DFT results

Cu2Ga2STe3 (C2) (+1.8% shear strain between [100] and [010]) was studied in PET-OMat-S+D3(BJ) (machine-learned potential) (remark: without LO-TO splitting), where its highest phonon wavenumber at q = 0 (without LO–TO splitting) equals 304 1/cm. Antisite Zn on the Te sublattice in BeZn3Te4 (I-42m, tetragonal) was studied in r²SCAN+rVV10 with HSE06 band edges, where its PL band width W(300 K) for hole capture by the -1 state equals 0.29 eV. Within r²SCAN, WMoO6 (P21/c) (remark: has imaginary modes) is found to have an optical permittivity ε_opt of 9.73, a refractive index (RI) of 3.12, a refractive index anisotropy (Δn) of 0.062, an optical reflectivity at photon energies below Eg of 0.265, an electronic part of the polarisability (αel) of 18.3 Å³ per formula unit and a highest LO frequency of the IR-active modes of 877 1/cm. Within r²SCAN+rVV10, Bi2PdCa (P4/nmm, tetragonal) is found to have a magnetic moment of 0.00 μB per atom. The In vacancy in InO (I4/mmm, tetragonal) was studied in r²SCAN with HSE06 band edges (remark: further charges may be stable), where its ZPL position for hole capture by a center of charge 0 equals 0.85 eV, its Franck–Condon shift for hole capture at charge 0 equals 0.74 eV, its average phonon energy ⟨ħω⟩ for hole trapping at a defect of charge 0 equals 34 meV, its Huang–Rhys factor S (lower bound, hole capture, q = 0) equals 22.1 and its classical activation barrier to radiationless hole capture at a centre of charge 0 equals 0.00 eV. A free-standing 2D crystal of InSb2Se (double layer, interlayer rotation 180°, Sb at the Se top site) was studied in optB86b-vdW, where its density of electronic states g(E) within roughly 0.2 eV on either side of the Fermi level equals 0.418 states/eV per atom. GaFeLa2O6 (P21/c, monoclinic) was studied in HSE06, where its V/N equals 12.0 Å3/atom. Rb4TlCl5 (I4/m) was studied in r²SCAN shifted to the HSE06 gap+SOC, where its static index of refraction (electronic only) equals 1.66, its optical permittivity ε_opt equals 2.76, its n at 589 nm equals 1.69, its optical birefringence (λ → ∞) equals 0.012, its birefringence Δn at 589 nm equals 0.018 and its Abbe no. equals 28. AlNiNb (I4mm, tetragonal) was studied in HSE06, where its calculated bandgap equals 0.00 eV. Within r²SCAN, Ca2Ni3Rh (R-3m) is found to have a plasma frequency of 3.29 eV, an rms band velocity at the Fermi level of 3.55 ×10⁵ m/s, an electrical resistivity times electron MFP of 17.3 ×10⁻¹⁶ Ω m², a minimum plasma frequency of 3.08 eV, a largest principal value of ωp of 3.68 eV and a ρ × λ (best axis) of 15.1 ×10⁻¹⁶ Ω m². Mo6C5 (C2/m, monoclinic) was studied in r²SCAN, where its V/N equals 11.4 Å3/atom. a Cmcm TiSi2(010)/Pm-3m YPd3(100) stack was studied in r²SCAN+rVV10, where its interfacial work of separation equals 4.36 J/m², its closest atomic contact across the interface equals 2.36 angstrom and its interfacial contact potential equals 0.43 eV.